Simulation summary

r2SCAN predicts that the monoclinic AlI₃ (110) surface [#12] has a surface formation energy of 0.0 J m-2.

r2SCAN predicts that the tetragonal Al₂HgSb₄Si (110) surface [#82] (remark: may be polar) has a surface formation energy of 0.6 J m-2.

r2SCAN predicts that the (10-10) surface of Y3Mg3Ir2Pd [P-62m] (ending in half a plane of YMgPd over Mg) has a surface formation energy of 1.3 J m-2.

r2SCAN+rVV10 gives the orthorhombic Cd₂In₃Li₃ (013) surface [#71] a surface formation energy of 0.7 J m-2.

r2SCAN gives the tetragonal Ir₄Sn₅ (112) surface [#116] a surface formation energy of 1.4 J m-2.

r2SCAN gives the (10-1) surface of Sr7NiGa16Te16Se16 [P2] (no spin) a surface formation energy of 0.2 J m-2.

r2SCAN+rVV10 gives the (100) surface of AgIn5S8 [F-43m] a surface formation energy of 0.5 J m-2.

r2SCAN+rVV10 gives the hexagonal O₇PdS₂ (11-20) surface [#176] (remark: perhaps lowered by a distortion) a surface formation energy of 0.1 J m-2.

r2SCAN predicts that the β-B₂O₃ (010) surface (O-terminated, with B beneath) has a surface formation energy of 0.6 J m-2. Experiment gives B2O3 (phase not stated) a mean surface energy of 0.096 J/m² (solid).

r2SCAN+U+rVV10 predicts that a (12-32)-oriented surface of chlormanganokalite (Cl₆K₄Mn) has a surface formation energy of 0.3 J m-2.

r2SCAN gives the hexagonal TiU₂ (0001) surface [#191] a surface formation energy of 2.3 J m-2.

r2SCAN predicts that the hexagonal Na₂Nb₂O₂₁P₆ (11-20) surface [#176] (terminated by 4 O, with 2 O (out of P₂O₂), half a layer of O, 2 P (out of P₂O₂) and P₄O beneath) has a surface formation energy of 1.0 J m-2.

r2SCAN gives the (111) surface of Ni3InN [Pm-3m] (no spin) a surface formation energy of 1.5 J m-2.

r2SCAN+rVV10 predicts that the monoclinic H₃NaSSe (001) surface [#12] has a surface formation energy of 0.1 J m-2.

PBEsol gives the (133) surface of Zr6CuAu2 [Fmmm] a surface formation energy of 1.7 J m-2.

r2SCAN+U predicts that the triclinic AsBiMnO₅ (010) surface [#2] (terminated by half a layer of O, with half a layer of Bi, half a layer of Bi, half a layer of O and O beneath) has a surface formation energy of 0.6 J m-2.